IrRu₂W [Cmcm] was studied in DFT (r2SCAN), where its cell volume V (16 atoms) equals 226.4 Å³.
Within hybrid DFT (HSE06), Mg8SSe7 [P3m1] is found to have a cell volume V of 412.2 Å³ and a number of formula units Z of 1.
lithium hexafluoroarsenate(V) [R3̄] was studied in DFT (PBEsol) (remark: doubtful), where its cell volume V (hexagonal axes, Z = 3) equals 294.0 Å³.
O₃Si [C2/c] was studied in DFT (r2SCAN), where its cell volume V equals 258.7 Å³ and its number of formula units Z equals 4.